Calculated properties

crystal, symmetry, functional, remark, result
C28H26Sn2, P-1, SevenNet-0+D3(BJ) (machine-learned potential), -, unit cell volume (56 atoms) 602.9 Å³
LiNbCl6, R-3, PET-OMat-S (machine-learned potential), -, conventional cell volume (hexagonal axes) 621.1 Å³; number of formula units Z 3
Ir4CuAl3, Fmmm, r²SCAN, -, volume of the conventional unit cell (32 atoms) 424.4 Å³
Cu2Si, P-62m, r²SCAN, -, unit cell volume (9 atoms) 108.4 Å³; volume per atom 12.04 Å³
Hf4C2AsTe, P-6m2, HSE06, -, cell volume V (8 atoms) 132.6 Å³
BaPdNiAl, R3m, BEEF-vdW, -, "unit cell volume (hexagonal axes, Z = 3) 278.1 Å³"
NaHoIn6, P4/mmm, r²SCAN, -, volume of the unit cell 195.8 Å³; number of atoms in the cell 8
AlB2-type HfB2, -, LDA, -, unit cell volume 28.67 Å³; number of atoms in the cell 3
Lu3GeSe2, Immm, r²SCAN, -, unit cell volume 273.8 Å³; number of formula units Z 2
PbHfO3, Cm, PBEsol, -, unit cell volume (Z = 4) 281.6 Å³; volume per atom 14.08 Å³
cubic Laves phase NdIr2, -, BEEF-vdW, -, volume of the conventional unit cell (24 atoms) 459.8 Å³
Tc, P-3m1, LDA, -, unit cell volume 69.05 Å³; number of atoms in the cell 5
IrAlCoCu, P3m1, r²SCAN, -, unit-cell volume 51.12 Å³; number of formula units Z 1; volume per atom 12.78 Å³
CuMn2O6, P-31m, r2SCAN+U, -, unit cell volume 85.05 Å³; number of atoms in the cell 9; volume per atom 9.450 Å³
Sc6Ru8Ir8Si7, Fm-3m, r²SCAN, -, volume of the conventional unit cell 1742 Å³; number of formula units Z 4
Fe5As4, I4/m, r²SCAN, -, unit cell volume 263.7 Å³; number of atoms in the cell 18
Li2BiTaO6, R3, r2SCAN+rVV10, -, cell volume (hexagonal axes) 326.4 Å³; number of formula units Z 3
BaIn2P2, R-3m, PBEsol, -, "unit cell volume (hexagonal axes, 15 atoms) 408.9 Å³"
Mn2CoNiSb2, R3m, MACE-MPA-0 (machine-learned potential), -, "cell volume V (hexagonal axes, 18 atoms) 306.8 Å³; volume per atom 17.04 Å³"
Tl2Cu2ZrTiTe6, C2/m, PBEsol, -, cell volume 626.2 Å³; number of formula units Z 2
2H-CuScO2, -, CHGNet 0.3.0 (machine-learned potential), -, cell volume V (8 atoms) 104.3 Å³
ScNbRuIn, P4mm, PET-MAD-S 1.6 (machine-learned potential), -, unit cell volume (Z = 1) 74.84 Å³
Co3PdSi4, R3, PBE, -, "volume of the unit cell (hexagonal axes, Z = 3) 281.6 Å³; volume per atom 11.73 Å³"
CuMg2InS4, I-42m, r²SCAN, -, cell volume (Z = 2) 351.0 Å³; volume per atom 21.94 Å³
Cs2Y2Cd2TeSe5, Amm2, PET-OMat-S+D3(BJ) (machine-learned potential), -, volume of the unit cell 776.2 Å³; number of formula units Z 2
Ba3Mg7Au4, C2/m, r²SCAN, -, unit cell volume 735.0 Å³; number of atoms in the cell 28
V3Hf4Ga, Pmmm, rVV10, doubtful, unit-cell volume 147.8 Å³; number of formula units Z 1
HfPd2Te4Se2, P3m1, PBE+D3(BJ), -, volume of the unit cell 215.0 Å³; number of atoms in the cell 9
Ga(OH)2F, P21/c, HSE06, -, volume of the conventional unit cell 407.5 Å³; number of formula units Z 8
NbMo3, Fm-3m, r2SCAN+SOC, -, conventional cell volume (Z = 4) 258.3 Å³
MgCu4S4Se, R3m, PET-OMat-S (machine-learned potential), -, volume of the conventional unit cell (hexagonal axes) 577.9 Å³; number of formula units Z 3
α-Sn, Fd-3m, GFN1-xTB (tight binding), -, cell volume V (8 atoms) 275.5 Å³